Y2MgAu2 in P4/mbm by r2SCAN → permittivity at 633 nm (ε1) -5.9, permittivity at 633 nm (ε2) 9.1
Ca₃Pd₄In₄ in Immm, #71 by r2SCAN → permittivity at 633 nm (ε1) -9.4, permittivity at 633 nm (ε2) 12
Ti₂CrNiIr₂Al₂ in P4̄m2, #115 by r2SCAN → permittivity at 633 nm (ε1) 13, permittivity at 633 nm (ε2) 23
ScRhP in P-62m by r2SCAN → permittivity at 633 nm (ε1) 7.2, permittivity at 633 nm (ε2) 16
TiPtAuAl in F-43m by r2SCAN → permittivity at 633 nm (ε1) 2.6, permittivity at 633 nm (ε2) 13
ZrPtSn in P6₃mc, #186 by r2SCAN → permittivity at 633 nm (ε1) 24, permittivity at 633 nm (ε2) 21
Cu6Ga2Al in C2/m by r2SCAN → permittivity at 633 nm (ε1) -13, permittivity at 633 nm (ε2) 17
BaYPd₁₀ in Pmmm, #47 by r2SCAN → permittivity at 633 nm (ε1) -6.2, permittivity at 633 nm (ε2) 20
Ag2Au6Ge in Cmmm by r2SCAN → permittivity at 633 nm (ε1) -20, permittivity at 633 nm (ε2) 9.5
Mg3Cu4 in I4/mmm by r2SCAN → permittivity at 633 nm (ε1) -10, permittivity at 633 nm (ε2) 17
UCdBi₂ in P4/mmm, #123 by r2SCAN+rVV10 → permittivity at 633 nm (ε1) -5.4, permittivity at 633 nm (ε2) 17
Y₃Cu₄In₇ in C2/m, #12 by r2SCAN → permittivity at 633 nm (ε1) -5.1, permittivity at 633 nm (ε2) 20
YRuP in P6̄2m, #189 by r2SCAN → permittivity at 633 nm (ε1) 9.5, permittivity at 633 nm (ε2) 18
La₂NiAu₃Ge₄ in P4̄m2, #115 by r2SCAN → permittivity at 633 nm (ε1) -1.1, permittivity at 633 nm (ε2) 19
CaAg10Zn2 in Fmmm by r2SCAN → permittivity at 633 nm (ε1) -19, permittivity at 633 nm (ε2) 7.2
CrFe3 in Immm by r2SCAN → permittivity at 633 nm (ε1) 3.4, permittivity at 633 nm (ε2) 27